1. HfPd7Sb2 [I4/mmm]: DFT-r2SCAN Fermi-level DOS projected onto Hf 5d orbitals (per eV per Hf atom) 0.18, Fermi-level DOS projected onto Pd 4d orbitals (per eV per Pd atom) 0.19, Fermi-level DOS projected onto Sb 5s orbitals (per eV per Sb atom) 0.029, Fermi-level DOS projected onto Sb 5p orbitals (per eV per Sb atom) 0.53